CS4Sc8Se3 (space group R-3m) / r²SCAN / electronic density of states at the Fermi level N(EF): 0.44 per eV per atom